Zr2Ru3In (P4/mmm) | TM | volume of the unit cell (Z = 1) 101.3 Å³
orthorhombic LaMg5Rh2 (Immm, orthorhombic) | DFT-r2SCAN | volume of the unit cell (Z = 2) 338.6 Å³ | volume per atom 21.16 Å³
cubic Mg24HgZn7O32 (Pm-3m, cubic) | DFT-r2SCAN | volume of the unit cell (64 atoms) 615.0 Å³
rhombohedral K3LuBr6 (R3, rhombohedral) | DFT-r2SCAN | volume of the unit cell (hexagonal axes) 1122 Å³ | number of formula units Z 3
orthorhombic Sr2GeO4 (Ama2, orthorhombic) | DFT-r2SCAN | volume of the unit cell (Z = 4) 434.3 Å³ | volume per atom 15.51 Å³
cubic V3Si | PET-OMat-S (machine-learned potential) | volume of the unit cell 104.0 Å³ | number of atoms in the cell 8
trigonal SrZn2As2 (P-3m1, trigonal) | DFT-HSE06 | volume of the unit cell (Z = 1) 113.2 Å³
orthorhombic Sc2BC2 (Fmmm, orthorhombic) | DFT-r2SCAN | volume of the unit cell (Z = 4) 238.2 Å³
hexagonal LaPtPdIn (P6_3mc, hexagonal) | DFT-PBEsol | volume of the unit cell (Z = 2) 170.6 Å³
FeTiO3 (Cc) | r2SCAN+U+rVV10 | volume of the unit cell 208.8 Å³ | number of atoms in the cell 20
ZrMoO4 (P21/c) | DFT-r2SCAN | volume of the unit cell 272.9 Å³ | number of formula units Z 4
CsCd4P3 (P4/mmm) | DFT-r2SCAN | volume of the unit cell (8 atoms) 211.0 Å³